Calculated properties

formula	space group	functional	result
CuGdBaTe3	Cmcm, orthorhombic	r²SCAN+rVV10	absolute local spin moment on Gd including SOC 6.99 μ_B
PuTlNaCl6	P-31c, trigonal	r²SCAN+rVV10	absolute local spin moment on Pu including SOC 3.68 μ_B; net spin moment with SOC 3.86 μB per formula unit
PuK2CsO5	Immm, orthorhombic	DFT-r2SCAN	absolute local spin moment on Pu including SOC 1.02 μ_B
CrW5V6	Immm, orthorhombic	DFT-r2SCAN	absolute local spin moment on Cr including SOC 1.86 μ_B
CuMnHfSe4	Imma	DFT-r2SCAN	absolute local spin moment on Mn including SOC 4.04 μ_B; net spin moment with SOC 4.03 μB per formula unit
NaPuMo2O8	I-4	DFT-r2SCAN	absolute local spin moment on Pu including SOC 4.24 μ_B; net spin moment with SOC 4.87 μB per formula unit
BaCoAm2S5	I4/mcm	DFT-r2SCAN	absolute local spin moment on Co including SOC 2.28 μ_B; absolute local spin moment on Am including SOC 5.68 μ_B; absolute local spin moment on S including SOC 0.15 μ_B; net spin moment with SOC 8.70 μB per formula unit
Mn2Fe3Sn(PO4)6	P1	r²SCAN+U	absolute local spin moment on Fe including SOC 3.99 μ_B; net spin moment with SOC 14.00 μB per formula unit
VCr3InTe8	R3m, rhombohedral	r²SCAN+rVV10	absolute local spin moment on Cr including SOC 3.12 μ_B; absolute local spin moment on V including SOC 2.01 μ_B; absolute local spin moment on Te including SOC 0.18 μ_B; net spin moment with SOC 10.18 μB per formula unit
K2PdPtO4	Amm2	DFT-r2SCAN	absolute local spin moment on Pt including SOC 0.47 μ_B; absolute local spin moment on O including SOC 0.21 μ_B
TaIrMgO6	P42nm, tetragonal	DFT-r2SCAN	absolute local spin moment on Ir including SOC 0.67 μ_B
Y2Ag2USe6	P-1	r²SCAN+rVV10	absolute local spin moment on U including SOC 1.89 μ_B; net spin moment with SOC 1.90 μB per formula unit